r2SCAN meta-GGA predicts that Li4Zr3O8 in P2/c has a depth of the self-trapped electron's level of 1.53 eV, an electron self-trapping energy of 0.30 eV and a depth of the level of an electron self-trapped on Zr of 1.53 eV. r2SCAN meta-GGA predicts that PbZrO3 in Pbam has a depth of the self-trapped electron's level of 1.29 eV and an electron self-trapping energy of 0.02 eV. r2SCAN meta-GGA gives Sr3GeO5 in I4cm a depth of the self-trapped electron's level of 2.65 eV, an electron self-trapping energy of 0.48 eV and a self-trapping energy of an electron on a metal or metalloid of 0.48 eV.